First-principles data

tetragonal Pd9GaSn2 (space group P4/mmm) | r2SCAN | Fermi-level DOS including spin-orbit effects 0.62 per eV per atom
monoclinic Ba12Ir2Au5 (space group C2/m) | r2SCAN | Fermi-level DOS including spin-orbit effects 0.62 per eV per atom
monoclinic Y3Te2S2 (space group C2/m) | r2SCAN+rVV10 | Fermi-level DOS including spin-orbit effects 0.26 per eV per atom
orthorhombic Ca6Rh2Sn (space group Immm) | r2SCAN | Fermi-level DOS including spin-orbit effects 0.40 per eV per atom
monoclinic Sr3Mg2Au4 (space group C2/m) | r2SCAN | Fermi-level DOS including spin-orbit effects 0.47 per eV per atom
trigonal Ca3Ag2Sn (space group P-3m1) | r2SCAN | Fermi-level DOS including spin-orbit effects 0.30 per eV per atom
hexagonal CaGa2Sb2 (space group P63/mmc) | r2SCAN+rVV10 | Fermi-level DOS including spin-orbit effects 0.04 per eV per atom
tetragonal CaMg2Pt2 (space group P4/mbm) | r2SCAN | Fermi-level DOS including spin-orbit effects 0.35 per eV per atom | spin-orbit-corrected cohesive energy E_coh 3.94 eV per atom
tetragonal NiPd12Bi3 (space group P4/mmm) | r2SCAN | Fermi-level DOS including spin-orbit effects 0.47 per eV per atom
Ti2Cu2Au (space group P4/mbm) | r2SCAN | Fermi-level DOS including spin-orbit effects 0.98 per eV per atom
tetragonal Sr2Rh4PdSn3 (space group P-4m2) | r2SCAN | Fermi-level DOS including spin-orbit effects 0.40 per eV per atom
tetragonal CaFeSn3 (space group I4mm) | r2SCAN | Fermi-level DOS including spin-orbit effects 0.51 per eV per atom
tetragonal La2FeIr3As4 (space group P-4m2) | r2SCAN | Fermi-level DOS including spin-orbit effects 0.45 per eV per atom
cubic Zr6Pt7Al16 (space group Fm-3m) | r2SCAN | Fermi-level DOS including spin-orbit effects 0.29 per eV per atom | spin-orbit-corrected cohesive energy E_coh 5.38 eV per atom
ScRuPtAl (space group Pmmm) | r2SCAN | Fermi-level DOS including spin-orbit effects 0.17 per eV per atom | spin-orbit-corrected cohesive energy E_coh 5.73 eV per atom
tetragonal CoIrGa2 (space group P4/mmm) | r2SCAN | Fermi-level DOS including spin-orbit effects 0.28 per eV per atom